Calculated properties

Crystal  Symmetry  Functional  Remark  Magnetic moment [μB per formula unit]
MnPd  Pm-3m  revPBE+D3  in its own antiferromagnetic order  0.00
LiZnNbO4  P4122  r²SCAN  -  0.00
Na3LiMo2O6  P-1  r2SCAN+U  -  0.00
AgCaSb  P63mc  r²SCAN  -  0.00
HfNi2Cd3  Fd-3m  r²SCAN  -  0.00
GdTlS2  R-3m  HSE  other calculations of this phase find no net moment  7.0
Ag2CaBa  Pmma  r²SCAN  -  0.00
Cr3SeI4Cl3  P3m1  r2SCAN+rVV10  -  9.00
Au5Co2Si  Pbam  MS0  another spin order may be lower  3.38
Zn2CdMg2Se5  I-4m2  r2SCAN+rVV10  -  0.00
YGdNa2O4  I-4m2  r²SCAN  -  0.00
KCu4AsS4  P21  r²SCAN  -  0.00
Tc2LaSi2  I4/mmm  r²SCAN  the magnetic order is undecided  0.00
FeTaSi2  Immm  r²SCAN  -  0.00
CuTlIF2  P21/m  r²SCAN  -  1.0
NiScLuSi2  C2/m  r²SCAN  -  0.63
KSiH3  R3m  r²SCAN  -  0.00
Cd2P3I  C2/c  GGA-PBE  -  0.00
AlTi2Si3  Amm2  r²SCAN  -  0.00
P2H2F4O  P-1  r2SCAN+rVV10  -  0.00
Li4BrF3  P-62c  r²SCAN  -  0.00
SnGeS2  Pmc21  r2SCAN+rVV10  -  0.00
Pt4Pd5V4  I4/m  r²SCAN  -  0.00
Al2HgTe4  I-4  r²SCAN  -  0.00